Computed values

formula & space group & case & method & remark & result \\
\hline
RbLu(SeO3)2 & P63mc & - & r²SCAN shifted to the HSE06 gap & - & refractive index at long wavelengths 1.74; electronic permittivity 3.03; refractive index at 589 nm 1.77; birefringence at long wavelengths 0.143; birefringence at 589 nm 0.154; Abbe number 43 \\
KInBr4 & Pnna & - & r²SCAN+rVV10 & - & isochoric specific heat at 298 K 0.307 J/(g K) \\
Pb₆Se₅S & C2/m, no. 12 & - & r²SCAN+rVV10 & - & electron density of states mass 0.38 m_e; effective density of conduction states at 300 K 5.9e+18 per cm³; distance to the next conduction band 0.90 eV; hole mass 0.15 m_e; hole density of states mass 0.35 m_e; effective density of valence states at 300 K 5.2e+18 per cm³ \\
wolframite-type ScNbO4 & P2/c & - & r²SCAN & - & depth of the self-trapped electron's level 1.18 eV; electron self-trapping energy 0.40 eV; depth of the level of an electron self-trapped on Nb 1.18 eV \\
Nb₅Ge₂Sb & I4/mcm, no. 140 & - & r²SCAN & - & energy of formation -0.5 eV/atom \\
K3NiO2 & P42/mnm & -1% biaxial strain in the (110) plane & PBEsol & doubtful: the average over energy may be far from the value at the Fermi level itself, and can even change the other way & density of states within about 0.4 eV of the Fermi level 0.470 states/eV per atom \\
Y₄SiAsS₂ & P2/m, no. 10 & - & r²SCAN & - & nearest neighbours (Y–Si) 2.81 Å; nearest neighbours (Y–As) 2.85 Å; nearest neighbours (Y–S) 2.85 Å \\
potassium tetracyanidocuprate(I) & R3c, no. 161 & - & r²SCAN & - & static permittivity 6 \\
Ti₅VSe₁₀ (titanium vanadium selenide) & P1̄, no. 2 & - & r²SCAN & - & mean Bader charge (Ti) 1.67 e; mean Bader charge (V) 1.29 e; mean Bader charge (Se) -0.96 e \\
NH₄YbP₂O₇ & P2₁/c, no. 14 & - & r²SCAN & - & nearest neighbours (N–H) 1.02 Å; nearest neighbours (P–O) 1.50 Å; nearest neighbours (Yb–O) 2.17 Å \\
Na₂U₂SiO₈F₂ & I4₁/amd, no. 141 & - & r²SCAN & - & bulk over shear modulus 2.76; longitudinal sound speed 4.65 km/s; transverse sound speed 2.30 km/s; mean sound speed 2.58 km/s; Debye temperature 312 K; minimum lattice thermal conductivity 0.85 W/(m K) \\
LiY2FeO6 & R-3 & - & r²SCAN+U shifted to the HSE06 gap & - & refractive index at long wavelengths 2.48; electronic permittivity 6.17; refractive index at 589 nm 2.74; birefringence at long wavelengths 0.015; birefringence at 589 nm 0.033; onset of direct absorption at 1 per μm 2.73 eV \\
Ba₄InBi intermetallic & C2/c, no. 15 & - & r²SCAN & - & net moment 0.1 μB/atom \\
SrPdSn₆ intermetallic & Amm2, no. 38 & - & r²SCAN & - & field gradient Vzz (Sr) -1.13 ×10²¹ V/m²; field gradient's asymmetry (Sr) 0.25; quadrupole coupling size (Sr) 8.35 MHz; highest NQR line (Sr) 1.39 MHz; field gradient Vzz (Pd) -1.72 ×10²¹ V/m²; field gradient's asymmetry (Pd) 0.77 \\
KTaOBr₄ & C2, no. 5 & - & r²SCAN+rVV10 & - & mean Bader basin volume (K) 20.3 Å³; mean Bader basin volume (Ta) 11.1 Å³; mean Bader basin volume (O) 14.7 Å³; mean Bader basin volume (Br) 35.3 Å³ \\
MgSi₁₂C₁₂(101̄0) surface & P3m1, no. 156 & - & r²SCAN & may be polar & surface energy 3.3 J/m2 \\